## La₂CuGa (Fm3̄m, No. 225)
DFT-r2SCAN results
remark: metallic, and in good metals electrons carry most of the heat
Pugh ratio (K/G): 2.81
compressional wave velocity: 3.46 km/s
shear wave velocity: 1.70 km/s
Debye sound velocity v_D: 1.91 km/s
Debye temperature θ_D: 192 K
κ_min: 0.44 W/mK

## CuPt-ordered GaAlAs₂ (R3m, No. 160)
DFT-r2SCAN results
Pugh ratio (K/G): 1.61
compressional wave velocity: 5.50 km/s
shear wave velocity: 3.21 km/s
Debye sound velocity v_D: 3.56 km/s
Debye temperature θ_D: 374 K
κ_min: 0.82 W/mK

## Y₃Ir₂PtSn₃ (P6̄2m, No. 189)
DFT-r2SCAN results
remark: metallic, and in good metals electrons carry most of the heat
Pugh ratio (K/G): 3.20
compressional wave velocity: 4.11 km/s
shear wave velocity: 1.93 km/s
Debye sound velocity v_D: 2.17 km/s
Debye temperature θ_D: 233 K
κ_min: 0.58 W/mK

## Sr2ZnBiN (P21/m)
r2SCAN+rVV10 results
Pugh ratio (K/G): 1.56
compressional wave velocity: 3.84 km/s
shear wave velocity: 2.26 km/s
Debye sound velocity v_D: 2.50 km/s
Debye temperature θ_D: 253 K
κ_min: 0.54 W/mK

## Y₂MgPt₄Si₃ (P4̄m2, No. 115)
DFT-r2SCAN results
remark: metallic, and in good metals electrons carry most of the heat
Pugh ratio (K/G): 3.65
compressional wave velocity: 4.48 km/s
shear wave velocity: 2.01 km/s
Debye sound velocity v_D: 2.26 km/s
Debye temperature θ_D: 259 K
κ_min: 0.70 W/mK

## Ru₂FeGa (Fm3̄m, No. 225)
DFT-r2SCAN results
remark: metallic, and in good metals electrons carry most of the heat
Pugh ratio (K/G): 1.98
compressional wave velocity: 6.19 km/s
shear wave velocity: 3.40 km/s
Debye sound velocity v_D: 3.79 km/s
Debye temperature θ_D: 477 K
κ_min: 1.3 W/mK

## MgNi₆Al₃ (P2₁/m, No. 11)
DFT-r2SCAN results
remark: metallic, and in good metals electrons carry most of the heat
Pugh ratio (K/G): 2.46
compressional wave velocity: 6.20 km/s
shear wave velocity: 3.18 km/s
Debye sound velocity v_D: 3.56 km/s
Debye temperature θ_D: 466 K
κ_min: 1.3 W/mK

## YTaGe (I4/mmm, No. 139)
DFT-r2SCAN results
remark: metallic, and in good metals electrons carry most of the heat
Pugh ratio (K/G): 1.87
compressional wave velocity: 4.53 km/s
shear wave velocity: 2.53 km/s
Debye sound velocity v_D: 2.82 km/s
Debye temperature θ_D: 303 K
κ_min: 0.70 W/mK